Simulation summary

We ran DFT-r2SCAN on the H(i)–V(O) center in cubic Y2O3 and found that its binding energy Eb (energy cost of separating the pair) for (V(O)-H(i)) (q = +3) from V(O) (q = +2) + H(i) (q = +1) is -0.49 eV, its binding energy Eb (energy cost of separating the pair) for (V(O)-H(i)) (q = -1) from V(O) (q = 0) + H(i) (q = -1) is 0.07 eV and its binding energy Eb (energy cost of separating the pair) for (V(O)-H(i)) (q = -2) from V(O) (q = -1) + H(i) (q = -1) is -0.13 eV.
When Y2Zn2Te [P-6m2] is calculated with DFT-r2SCAN, the CIELAB lightness L* is 59, the a* value is 8, the CIE 1976 b* coordinate is -7 and the C* is 10.